According to r²SCAN, CuF in #152 has a unit-cell volume of 72.90 Å³ and a number of formula units Z of 3.

At the r²SCAN level, La2AsSe in #59 shows a volume of the unit cell of 233.2 Å³ and a number of atoms in the cell of 8.

At the r²SCAN level, ZnSc2S4 in Fd-3m shows a cell volume of 1155 Å³ and a number of atoms in the cell of 56.

According to PET-OMAD-S (machine-learned potential), rock-salt TiC in Fm-3m has a unit cell volume (8 atoms) of 79.13 Å³ and a volume per atom of 9.891 Å³.

According to r²SCAN, WMo2C2O2 in #166 has a volume of the unit cell (hexagonal axes) of 231.0 Å³ and a number of formula units Z of 3.

According to HSE, HfTi3N2 in #74 has a volume of the conventional unit cell of 310.1 Å³, a number of atoms in the cell of 24 and a volume per atom of 12.92 Å³.

At the r²SCAN+rVV10 level, baddeleyite-type TaON shows a volume of the conventional unit cell (12 atoms) of 127.2 Å³ and a volume per atom of 10.60 Å³.

According to r²SCAN, MnNi3 in #166 has a conventional cell volume (hexagonal axes, 36 atoms) of 402.5 Å³.